Simulation summary

Q: What does r2SCAN meta-GGA give for Sc3S4 in C2/m, no. 12 (remark: metallic, and in good metals electrons carry most of the heat)?
A: The electronic thermal conductivity by Wiedemann Franz at 300 K is 22 W/(m K), the bulk over shear modulus is 1.83, the longitudinal sound speed is 6.62 km/s, the transverse sound speed is 3.72 km/s, the mean sound speed is 4.14 km/s, the Debye temperature is 450 K and the minimum lattice thermal conductivity is 1.0 W/(m K).

Task: estimate the r2SCAN meta-GGA result for TiNbNi2 in Pm (no spin).
Answer: volume 13.6 Å³/atom

Q: What does r2SCAN meta-GGA give for the dilute Hf_Zr defect in AlB2-type zirconium diboride?
A: The heat of solution at saturation is 0.01 eV and the change of volume is -1.2 Å³ per solute atom.

Q: What does r2SCAN meta-GGA give for Li3BaTcN3 in R-3?
A: The electrons per atom (filled shells, Ba 5p) is 5.9, the band centre from the valence band top (filled shells, Ba 5p) is -13.17 eV, the electrons per atom (filled shells, Tc 4d) is 5.2, the band centre from the valence band top (filled shells, Tc 4d) is -4.37 eV, the electrons per atom (filled shells, N 2p) is 4.4 and the band centre from the valence band top (filled shells, N 2p) is -3.53 eV.

Task: estimate the r2SCAN meta-GGA result for CoSnPb in Ima2.
Answer: formation energy 0.28 eV/atom

Q: What does r2SCAN meta-GGA give for YBiCu2O2Se2 in P4mm, no. 99?
A: The calculated least direct gap slope with log volume is -5.99 eV and the hydrostatic bulk modulus is 86.3 GPa.

Task: estimate the r2SCAN meta-GGA result for CdZnTe2 in I-42d.
Answer: density 5.64 g/cm³, energy above competing phases 4 meV/atom and cohesive energy 2.33 eV/atom

Q: What does r2SCAN meta-GGA give for a Sc6Ru5Si(001) slab in Cmmm, no. 65 (half a layer of Ru2Si termination above 3 Sc)?
A: The surface energy is 1.84 J/m2.